Computed values

According to DFT (PBEsol), YPd6Bi in #123 has a unit-cell volume of 133.6 Å³ and a number of formula units Z of 1.
According to HISS, HfTiZr4Ga4 in #83 has a unit-cell volume of 193.0 Å³, a number of formula units Z of 1 and a volume per atom of 19.30 Å³.
According to r²SCAN+rVV10, NaIn5Se5S3 in R3m has a unit-cell volume (hexagonal axes, Z = 3) of 1050 Å³.
According to hybrid DFT (HSE06), Sr2CaLaTe4 in #10 has a unit-cell volume of 279.8 Å³ and a number of formula units Z of 1.